First-principles data

ThRhSi3 [I4mm] by DFT-r2SCAN => E above hull 0.0 meV/atom, crystal binding energy relative to isolated atoms 5.91 eV atom⁻¹, DOS(E_F) 0.31 per eV per atom, unrenormalized Sommerfeld coefficient γ_0 3.65 mJ/(mol K²), crystal density 7.93 g cm⁻³, ΔE_f with SOC -0.830 eV atom⁻¹
BaCu2SnSeS3 [P1] by r2SCAN+rVV10 => C_V at 50 K 76.0 J/(mol K), C_V at 100 K 129.6 J/(mol K), C_V at 200 K 172.8 J/(mol K), C_V at 298 K 186.4 J/(mol K), C_V at 600 K 196.0 J/(mol K), C_V at 1000 K 198.4 J/(mol K)
HfNb₂ [Fd-3m, No. 227] by DFT-r2SCAN => E above hull 55 meV/atom, crystal binding energy relative to isolated atoms 6.35 eV atom⁻¹, DOS(E_F) 1.93 per eV per atom, unrenormalized Sommerfeld coefficient γ_0 13.68 mJ/(mol K²), crystal density 10.19 g cm⁻³, ΔE_f with SOC 0.053 eV atom⁻¹
HfPd₄Al₃ [R-3m, No. 166] by DFT-r2SCAN => E above hull 57 meV/atom, crystal binding energy relative to isolated atoms 5.02 eV atom⁻¹, DOS(E_F) 0.45 per eV per atom, unrenormalized Sommerfeld coefficient γ_0 8.48 mJ/(mol K²), crystal density 9.30 g cm⁻³, ΔE_f with SOC -0.823 eV atom⁻¹